With r2SCAN meta-GGA, we obtain for FrHg$_3$F$_7$ (C2/m) an E above hull of 61 meV per atom, a density ρ of 8.51 g/cm³ and a DFT+SOC formation energy of -1.791 eV per atom.

With r2SCAN meta-GGA, we obtain for Pb$_3$Ga$_3$Ge$_2$SbO$_{14}$ (P321) an E above hull of 0.0 meV per atom, a cohesive energy of 4.69 eV per atom, a density ρ of 6.90 g/cm³ and a DFT+SOC formation energy of -1.728 eV per atom.

Calculations on K$_2$Ca$_2$PoO$_6$ (C2/m) with r2SCAN meta-GGA yield an E above hull of 0.0 meV per atom, a cohesive energy of 4.31 eV per atom, a density ρ of 4.10 g/cm³ and a DFT+SOC formation energy of -1.963 eV per atom.

With r2SCAN meta-GGA, we obtain for Cu2ScAlO4 (P-3m1) an E above hull of 83 meV per atom, a cohesive energy of 5.71 eV per atom and a density ρ of 4.83 g/cm³.

Calculations on Ce$_2$BeS$_4$ (P2$_1$/m) with r2SCAN meta-GGA yield an E above hull of 55 meV per atom, a cohesive energy of 5.39 eV per atom and a density ρ of 4.59 g/cm³.

Calculations on RbNpI$_2$Br$_6$ (P$\bar{1}$) with r2SCAN+rVV10 yield an E above hull of 77 meV per atom, a cohesive energy of 2.94 eV per atom, a density ρ of 4.70 g/cm³ and a DFT+SOC formation energy of -1.192 eV per atom.

Calculations on TlAgNpBr$_6$ (P$\bar{3}$1c) with r2SCAN+rVV10 yield an E above hull of 31 meV per atom, a cohesive energy of 3.36 eV per atom, a density ρ of 5.45 g/cm³ and a DFT+SOC formation energy of -1.183 eV per atom.

With r2SCAN+rVV10, we obtain for C$_{12}$H$_{10}$Br$_2$FeN$_2$O$_6$ (P2$_1$/c) an E above hull of 238 meV per atom, a cohesive energy of 4.99 eV per atom and a density ρ of 2.35 g/cm³.

With r2SCAN meta-GGA, we obtain for PtAsP (P2$_1$3) an E above hull of 17 meV per atom, a cohesive energy of 4.65 eV per atom, a density ρ of 9.90 g/cm³ and a DFT+SOC formation energy of -0.673 eV per atom.

Calculations on BiAl(PO₄)₂ (C2/m, #12) with r2SCAN meta-GGA yield an E above hull of 24 meV per atom, a cohesive energy of 5.40 eV per atom, a density ρ of 5.04 g/cm³ and a DFT+SOC formation energy of -2.402 eV per atom.

With r2SCAN+U, we obtain for LiV$_3$O$_6$ (P1) an E above hull of 32 meV per atom and a density ρ of 4.34 g/cm³.

Calculations on Cs2VF6 (Cmcm) with r2SCAN+U yield an E above hull of 0.0 meV per atom and a density ρ of 4.35 g/cm³.

Calculations on Sr$_6$Co$_3$FeO$_{12}$ (C2) with r2SCAN+U yield an E above hull of 52 meV per atom and a density ρ of 5.50 g/cm³.

Calculations on Rb6AuI3Br2 (C2/m) with r2SCAN+rVV10 yield an E above hull of 25 meV per atom, a cohesive energy of 2.88 eV per atom, a density ρ of 3.91 g/cm³ and a DFT+SOC formation energy of -1.516 eV per atom.

With r2SCAN meta-GGA, we obtain for Rb$_4$SrU$_3$O$_{12}$ (Im$\bar{3}$m) an E above hull of 0.0 meV per atom, a cohesive energy of 5.80 eV per atom, a density ρ of 6.57 g/cm³ and a DFT+SOC formation energy of -3.071 eV per atom.

With r2SCAN+U, we obtain for Na$_2$HgMnCl$_6$ (P2$_1$/c) an E above hull of 32 meV per atom, a density ρ of 3.69 g/cm³ and a DFT+SOC formation energy of -1.529 eV per atom.

Calculations on Ti3O5 (P1) with r2SCAN+U yield an E above hull of 0.0 meV per atom and a density ρ of 3.92 g/cm³. When Ti3O5 (high-temperature monoclinic (anosovite-like), C2/m) is measured, the density is 4.11 g/cm³ (298 K, X-ray density, metastable at room temperature).

With r2SCAN+rVV10, we obtain for indium sulfide iodide (InSI) (P2$_1$/c) an E above hull of 25 meV per atom, a cohesive energy of 3.07 eV per atom, a density ρ of 4.74 g/cm³ and a DFT+SOC formation energy of -0.671 eV per atom. In the lab, InSI (tetragonal) shows a density of 4.11 g/cm³ (experimental density, not X-ray).

With r2SCAN meta-GGA, we obtain for CsK$_2$LaV$_2$O$_8$ (P2$_1$/m) an E above hull of 0.0 meV per atom, a cohesive energy of 5.54 eV per atom and a density ρ of 4.05 g/cm³.

Calculations on LuAg(SO$_4$)$_2$ (P2$_1$/m) with r2SCAN meta-GGA yield an E above hull of 0.0 meV per atom, a cohesive energy of 4.90 eV per atom and a density ρ of 5.00 g/cm³.

With r2SCAN meta-GGA, we obtain for RaLa$_2$H$_8$ (Immm) an E above hull of 24 meV per atom, a cohesive energy of 3.17 eV per atom, a density ρ of 5.71 g/cm³ and a DFT+SOC formation energy of -0.621 eV per atom.

With r2SCAN+rVV10, we obtain for Cs$_2$Mg$_2$Te$_3$ (C2/m) an E above hull of 37 meV per atom, a cohesive energy of 3.03 eV per atom, a density ρ of 4.14 g/cm³ and a DFT+SOC formation energy of -1.206 eV per atom.

With r2SCAN+rVV10, we obtain for Bi$_2$SnSe$_4$ (Cmcm) an E above hull of 41 meV per atom, a cohesive energy of 3.18 eV per atom, a density ρ of 7.07 g/cm³ and a DFT+SOC formation energy of -0.329 eV per atom.

Calculations on Eu$_2$(CN$_2$)Br$_2$ (C2/m) with r2SCAN meta-GGA yield an E above hull of 0.0 meV per atom, a cohesive energy of 5.03 eV per atom and a density ρ of 5.35 g/cm³.